r2SCAN gives K4Pa3UN8 in R-3m a cell volume (hexagonal axes, 48 atoms) of 852.0 Å³. PBEsol gives Rb2NaAsBr2Cl4 in I4/mmm a volume of the conventional unit cell of 585.5 Å³ and a number of formula units Z of 2. MACE-MPA-0 (machine-learned potential) predicts that orthorhombic tridymite (SiO2) in C2221 has a conventional cell volume of 379.3 Å³, a number of atoms in the cell of 24 and a volume per atom of 15.80 Å³. r²SCAN-L predicts that SnZrScC in P-3m1, no. 164 has a conventional cell volume (8 atoms) of 145.4 Å³. r2SCAN predicts that Sr<sub>2</sub>Si<sub>5</sub>N<sub>8</sub> in Pmn2<sub>1</sub>, no. 31 has a volume of the conventional unit cell (30 atoms) of 363.9 Å³. r²SCAN+U gives V<sub>15</sub>KF<sub>48</sub> in P-1, no. 2 a volume of the conventional unit cell of 817.3 Å³, a number of atoms in the cell of 64 and a volume per atom of 12.77 Å³. LDA predicts that ordered Ge<sub>0.375</sub>Si<sub>0.625</sub> in R3m, no. 160 has a unit cell volume (hexagonal axes) of 498.7 Å³ and a number of atoms in the cell of 24. HSE06 predicts that Al<sub>2</sub>ZnTa in I-4m2, no. 119 has a unit cell volume (Z = 2) of 125.2 Å³. r2SCAN predicts that PaCaF<sub>6</sub> in Fm-3m, no. 225 has a cell volume V (Z = 4) of 707.5 Å³ and a volume per atom of 22.11 Å³. SevenNet-l3i5+D3(BJ) (machine-learned potential) predicts that SrSnO2 in P4mm (remark: doubtful: it relaxed to a cell whose proportions differ from the given one's by over 8%) has a volume of the unit cell of 64.11 Å³, a number of atoms in the cell of 4 and a volume per atom of 16.03 Å³. r²SCAN+rVV10 gives Pd<sub>4</sub>Mo in R-3m, no. 166 a conventional cell volume (hexagonal axes, 15 atoms) of 221.8 Å³. SCAN gives Pt<sub>2</sub>PdRuGe<sub>4</sub> in Pm, no. 6 a cell volume V (8 atoms) of 125.0 Å³ and a volume per atom of 15.63 Å³. r2SCAN predicts that WTaB<sub>2</sub> in Amm2, no. 38 has a cell volume (8 atoms) of 86.08 Å³. r2SCAN predicts that Sc3Ir2In4 in P-6 has a unit cell volume (Z = 1) of 180.5 Å³ and a volume per atom of 20.06 Å³. r2SCAN predicts that La3MnC3 in Cmcm has a cell volume V (28 atoms) of 524.2 Å³. r²SCAN+rVV10 gives C<sub>16</sub>H<sub>13</sub>ClO<sub>3</sub> in P-1, no. 2 a conventional cell volume (66 atoms) of 640.2 Å³.